First-principles data

DFT-PBEsol gives Ga2Te3 (space group Imm2) a cell volume V of 306.1 Å³, a number of formula units Z of 2 and a volume per atom of 30.61 Å³.

DFT-r2SCAN gives RhNa₃F₆ (space group C2/m) a cell volume V (20 atoms) of 286.6 Å³.

DFT-PBE predicts that Heusler Co2FeGe (space group Fm-3m) has a cell volume V (16 atoms) of 189.3 Å³ and a volume per atom of 11.83 Å³.

DFT-r2SCAN predicts that HfSiGe₂ (space group P4̄m2) (remark: doubtful: two programs disagree under PBEsol) has a cell volume V (4 atoms) of 98.92 Å³.

DFT-r2SCAN gives Ti₃Bi₂As₂O₁₂ (space group R3) a cell volume V (hexagonal axes) of 730.7 Å³, a number of formula units Z of 3 and a volume per atom of 12.82 Å³.

B3LYP predicts that CuBaB₂O₅ (space group C2) has a cell volume V (Z = 2) of 247.5 Å³.

DFT-r2SCAN predicts that BeHgRbF₆ (space group C2) has a cell volume V (Z = 2) of 291.4 Å³ and a volume per atom of 16.19 Å³.

vdW-DF-C09 predicts that C15 ZrMo2 (space group Fd-3m) has a cell volume V of 429.7 Å³ and a number of atoms in the cell of 24.

optB88-vdW predicts that LaB₆ (space group Pm3̄m) has a cell volume V of 72.02 Å³, a number of formula units Z of 1 and a volume per atom of 10.29 Å³.

DFT-PBEsol predicts that Rh₂MgSrGe₂ (space group P3̄m1) has a cell volume V of 114.0 Å³ and a number of atoms in the cell of 6.

DFT-r2SCAN predicts that RhAlSr₂O₆ (space group Fm3̄m) has a cell volume V (Z = 4) of 454.0 Å³.

MS1 gives Bi₂SrO₆ (space group P3̄1m) a cell volume V of 148.2 Å³ and a number of formula units Z of 1.